Computed values

We ran DFT-PBE on TmFeNi3B4 (Pmn21) and found that its crystallographic density D_x is 8.37 g/cm³ and its total density of states (TDOS) at E_F is 0.46 per eV per atom.

When L10 titanium monoaluminide is calculated with PET-OMAD-S (machine-learned potential), the bulk modulus B is 107 GPa. Measurements on TiAl (γ, P4/mmm) find a bulk modulus of 111 GPa.

We ran DFT-r2SCAN on Sr2MnAlO5 (Ima2) and found that its largest atomic magnetic moment is 3.17 Bohr magnetons, its μ_0M_s is 0.00 T and its energy by which FM order is favored over the best competing order is -31 meV per magnetic atom.

We ran PBEsol, harmonic on fluoroperovskite caesium calcium fluoride and found that its lowest non-acoustic phonon frequency at Γ using the PBEsol functional (negative values denote imaginary modes) is 85 cm⁻¹, its PBEsol maximum zone-center phonon frequency without the nonanalytic term is 359 cm⁻¹, its minimum phonon wavenumber over wave vectors that double the unit cell (DFT-PBEsol, negative when imaginary) is 55 cm⁻¹, its most negative phonon frequency (PBEsol, 0 if no imaginary modes) is 0 cm⁻¹, its maximum phonon frequency (PBEsol) is 446 cm⁻¹ and its average phonon wavenumber in GGA-PBEsol is 185 cm⁻¹.

We ran DFT-r2SCAN on Ti3Hg2Cd3B4 (P-6m2) and found that its E_f is -0.55 eV/atom.

When S4 Sn3 (R3̄m, #166) is calculated with DFT-HSE06, the theoretical E_g is 0.46 eV.

We ran r2SCAN+rVV10 on Nb2CS2 (R-3m) and found that its solar absorption efficiency of a flat surface is 54 %, its −Re(ε)/Im(ε) at a wavelength of 633 nm is 0.00 and its optical reflectivity at a wavelength of 633 nm is 31 %.

We ran DFT-PBEsol on Ag1 C1 N1 O1 (R3m, #160) and found that its lowest zone-center optical phonon frequency (negative if imaginary) is 52.83 cm⁻¹.

We ran VASP (PBEsol) on 400 °C-annealed ZnTe with a CdTe content of 10% and phosphorus doping of 10^20 cm⁻³ (growth conditions: 650 °C, anion share 0.4, 10^−1 bar hydrogen) and found that its log₁₀(p/cm⁻³) is 20.00, its thermal ionisation energy of the acceptor is 0.0452 eV, its common logarithm of the compensating charge per cubic centimetre is 13.46 and its chemical-potential supersaturation is 0.165 eV.

We ran DFT-r2SCAN on Ag1 As1 Br2 Hg2 (P2₁, #4) and found that its conduction-band effective mass is 0.16 m0.

When a sheet of Sn4SSe2Te (Pm) (1 layer) is calculated with rev-vdW-DF2, the cleavage energy E_cl is 0.46 J/m2.

We ran DFT-r2SCAN on Cs1 F9 Ti2 (P4/mmm, #123) and found that its crystallographic density D_x is 2.66 g/cm³ and its E_coh is 5.02 eV/atom.

We ran DFT-r2SCAN on As1 Pt1 Sb1 (P2₁3, #198) and found that its theoretical E_g is 0.14 eV.

When yttrium monoselenide (Fm3̄m, #225) (lattice parameters set to YS values) is calculated with DFT-PBEsol, the density of states N(E) averaged over approximately E_F ± 0.2 eV is 0.416 states/eV per atom and the Fermi velocity averaged over the Fermi surface is 9.733 10⁵ m/s.

When Mg2UN2 (P-3m1) is calculated with DFT-r2SCAN (remark: the magnetic order is undecided), the largest atomic magnetic moment is 1.81 Bohr magnetons, the μ_0M_s is 0.00 T, the absolute value of the spin polarization at E_F is 0.0 % and the energy by which FM order is favored over the best competing order is -3 meV per magnetic atom.

When Br4 Cd1 Ra1 (I4₁/a, #88) is calculated with r2SCAN+rVV10, the volume per atom is 35.7 A^3/atom.

When Ba1 Cu1 Te3 Y1 (Cmcm, #63) is calculated with r2SCAN+rVV10, the highest hole effective mass in any crystal direction is 0.84 m0, the energy separation to the next band at the valence band maximum is 0.07 eV, the smallest splitting between the lowest and next conduction bands near the conduction band minimum is 0.39 eV, the closest approach in energy of the top valence band to the next lower band around the VBM is 0.01 eV and the limited density-of-states mass m_de for electrons is 0.58 m0.

When holmium ferrite (Pnma, #62) is calculated with r2SCAN+U, the largest altermagnetic splitting between spin-up and spin-down bands is 0.12 eV, the average altermagnetic (AM) splitting of opposite-spin bands is 0.020 eV and the E(lowest non-altermagnetic order) − E(lowest altermagnetic order) is 27.9 meV per magnetic atom.

When HfPtS2Se2 (Pm) (-3% uniaxial strain along [010], other dimensions held) is calculated with PBE+D3(BJ), the mean nearest-neighbour distance is 2.466 Å, the min. Hf–1NN distance is 2.472 Å and the distance from hafnium to the furthest atom in its first coordination sphere is 2.697 Å.

We ran DFT (LDA) on a freestanding sheet of Hf1 Se1 Te1 (bilayer, parallel stacking, Te over Hf) and found that its density of states N(E) averaged over approximately E_F ± 0.2 eV is 0.233 states/eV per atom.

When B2 Co3 Sc1 (P6/mmm, #191) is calculated with DFT-r2SCAN, the largest atomic magnetic moment is 0.55 Bohr magnetons, the μ_0M_s is 0.00 T, the absolute value of the spin polarization at E_F is 0.0 % and the energy by which FM order is favored over the best competing order is -12 meV per magnetic atom.

When Ce1 Co3 Ni2 (P6/mmm, #191) is calculated with DFT-r2SCAN, the crystallographic density D_x is 8.79 g/cm³, the E_coh is 4.72 eV/atom and the total density of states (TDOS) at E_F is 1.01 per eV per atom.

We ran PBE+D3(BJ) on a freestanding sheet of ordered PtS₀.₅Te₀.₅ (bilayer, parallel stacking, S over Pt) and found that its density of states N(E) averaged over approximately E_F ± 0.2 eV is 0.575 states/eV per atom and its bilayer binding energy is 0.674 J/m2.

We ran r2SCAN, from the optical spectrum on C15 Laves phase BaPd₂ and found that its Drude plasma energy ħω_p is 2.00 eV.